Calculated properties

[r2SCAN] ZrCu2In [Fm-3m]: lowest optical phonon at the zone centre (negative if imaginary) = 130.4 cm⁻¹